ErMnO3 (Pnma); hybrid DFT (HSE06); electronic permittivity 4.90; refractive index 2.21; birefringence 0.084; reflectance below the gap 0.143; electronic polarisability 7.50 Å³ per formula unit